Computed values

formula & space group & system & method & electronic heat capacity coefficient γ [mJ/(mol K²)] \\
\hline
RuCo6(10-11) slab & #148 & 4.1 Å thick film & PBEsol+DMFT & 177.94 \\